NbSiAs [P4/nmm] / r2SCAN / E above hull 0.0 meV/atom / crystal binding energy relative to isolated atoms 5.30 eV/atom / D(EF) 0.17 per eV per atom / Sommerfeld constant without mass enhancement 1.23 mJ/(mol K²) / mass density 6.69 g cm⁻³